DFT results

| Compound | Symmetry | Functional | Vibrational entropy (50 K) [J/(mol K)] | Vibrational entropy (100 K) [J/(mol K)] | Vibrational entropy (200 K) [J/(mol K)] | Vibrational entropy (298 K) [J/(mol K)] | Vibrational entropy (600 K) [J/(mol K)] | Vibrational entropy (1000 K) [J/(mol K)] |
|---|---|---|---|---|---|---|---|---|
| KNa2Sb | #225 | r²SCAN+rVV10 | 25.2 | 69.2 | 130.0 | 168.0 | 236.8 | 287.6 |
| Cs2RbPaSe4 | #10 | r²SCAN+rVV10 | 84.8 | 183.2 | 307.2 | 384.0 | 522.4 | 624.0 |
| ScMoO4F | #12 | r2SCAN | 16.1 | 46.9 | 107.1 | 155.4 | 258.3 | 342.3 |
| SrMgCr(PO4)2 | P-1 | r²SCAN+U | 13 | 53 | 144 | 222 | 399 | 551 |
| Sr3B2N4 | #221 | r2SCAN | 22.5 | 71.1 | 156.6 | 218.7 | 347.4 | 451.8 |
| CaCrF5 | #15 | r²SCAN+U | 12.6 | 44.8 | 111.3 | 164.5 | 273.7 | 360.5 |
| CaAg2O4 | #88 | r2SCAN | 8.4 | 35.0 | 93.8 | 143.5 | 250.6 | 336.0 |
| β-molybdenum diboride (MoB2) | #166 | r2SCAN | 0.6 | 5.4 | 20.4 | 36.6 | 76.8 | 111.9 |